Computed values

Calculations on YPt4CuAl2 (space group R-3m) with DFT-r2SCAN yield a nearest neighbours (Pt–Cu) of 2.51 Å, a nearest neighbours (Pt–Al) of 2.54 Å and a nearest neighbours (Y–Pt) of 3.01 Å.
With DFT-HSE06, we obtain for MgTi2(PO4)3(11-26) surface (space group No. 167) (top layer O, then O and 4 O, from the bulk band edges) a surface ionization energy of 5.2 eV.
With r2SCAN+rVV10, we obtain for C10H10Cl2Cr2N2O6 (space group No. 14) a mean electron mass of 5.20 electron masses.
With r2SCAN+rVV10, we obtain for ScAlTe3 (space group No. 40) (remark: elastically unstable) an elastic constant (C11) of 68.7 GPa, an elastic constant (C12) of 9.5 GPa, an elastic constant (C13) of 17.2 GPa, an elastic constant (C22) of 20.7 GPa, an elastic constant (C23) of 4.0 GPa and an elastic constant (C33) of 72.4 GPa.
Calculations on MgCdTe2 (space group No. 6) with r2SCAN+rVV10 yield a rms displacement at 298 K (Te, a) of 0.151 Å, a rms displacement at 298 K (Te, b) of 0.137 Å and a rms displacement at 298 K (Te, c) of 0.151 Å.
Calculations on B8P6SbAs (space group Amm2) with DD-RSH-CAM yield a calculated smallest direct gap of 1.800 eV.
With r2SCAN+rVV10, we obtain for the (110) surface of MgAl2SiN4 (space group Pmn21) a surface energy of 2.3 J/m².
Calculations on MnFe6Ge6 (space group P6/mmm) (-1% uniaxial strain along [11-20]) with DFT-r2SCAN yield a net moment of 1.3 μB per atom.
With SOGGA11, we obtain for Sc2ZrPt3 (space group No. 71) a volume of 19 Å³ per atom.
With DFT-r2SCAN, we obtain for Y3NS2 (space group No. 164) a daylight through a 10 nm film of 85 %, a width of hyperbolic range of 0.00 eV and a mean interband ε2 from 800 to 2500 nm of 18.
Calculations on EuZnH4 (space group No. 62) with DFT-r2SCAN yield an other spins edge below the valence band top of 2.50 eV and an other spins edge above the conduction band bottom of 0.21 eV.
Calculations on NaYIn4S8 (space group R3m) with DFT-r2SCAN yield an electron mass (in the ab plane) of 0.18 m_e and an electron mass (along c) of 0.14 m_e.
Calculations on HfAl4C4 (space group No. 164) (calculated at 300 K) with DFT-r2SCAN yield a frequency below which heat is carried (50%) of 148 cm-1 and a frequency below which heat is carried (90%) of 376 cm-1.
With r2SCAN+rVV10, we obtain for amorphous Hf–Al–Zr–O–N (29.7 at.% Hf, 5.8 at.% Al, 3.1 at.% Zr, 35.6 at.% O and 25.8 at.% N) (remark: a learned potential made the glass) an electronic dielectric constant of 5.57 and a static dielectric constant of 25.0.
Calculations on NdVGe3 (space group No. 194) with DFT-r2SCAN yield a mean Bader charge (Nd) of 1.58 e, a mean Bader charge (V) of 0.87 e and a mean Bader charge (Ge) of -0.81 e.
Calculations on Sr2Pt3GeSi4 (space group No. 115) with DFT-r2SCAN yield an interband ε2 (3 eV) of 7.6 and an interband ε2 (5 eV) of 7.8.
Calculations on LiNpBr6 (space group No. 148) with DFT-HSE06 yield a calculated least direct gap of 1.92 eV.
With DFT-r2SCAN, we obtain for Ni3Cu (space group No. 166) an interband ε2 (0.5 eV) of 77, an interband ε2 (0.75 eV) of 34, an interband ε2 (1 eV) of 25, an interband ε2 (1.25 eV) of 27, an interband ε2 (1.5 eV) of 23 and an interband ε2 (2 eV) of 21.
Calculations on zinc-site copper (Cu_Zn) in zinc cyanamide (space group No. 122) with DFT-HSE06 yield an emission width at 300 K (electron capture at charge 0) of 0.64 eV.
Calculations on Mg5PtAu2 (space group No. 55) with DFT-r2SCAN yield a resistivity times mean free path along worst axis of 13.3 ×10⁻¹⁶ Ω m².
Calculations on CoPTe (space group No. 31) with DFT-r2SCAN yield a field gradient Vzz (Co) of -1.31 ×10²¹ V/m², a field gradient's asymmetry (Co) of 0.89, a quadrupole coupling size (Co) of 13.4 MHz, a highest NQR line (Co) of 2.62 MHz, a field gradient Vzz (P) of 8.40 ×10²¹ V/m² and a field gradient's asymmetry (P) of 0.09.
With r2SCAN+U shifted to the HSE06 gap, we obtain for NaCeO2 (space group No. 141) a calculated onset above band gap of 0.59 eV, an onset of direct absorption at 10 per μm of 6.31 eV, a direct absorption at 589 nm of 0.00 per μm and an efficiency of an ideal solar cell 0.5 μm thick by direct absorption of 2.3 %.
Calculations on Mo2MnRu3Zn2 (space group No. 224) (double counting: fixed, bands: pbesol, kelvin: 600) with PBEsol+DMFT at 600 K with a fixed double counting yield a magnetic ions' share of the states at the poorer edge of the gap by DMFT, taken as 0 if there is no gap or a wide band sets it of 0.00 %.
Calculations on the (010) surface of Mo5Al22 (space group Fdd2) (ending in Al over Al and Mo) with DFT-r2SCAN yield a work function of 4.1 eV.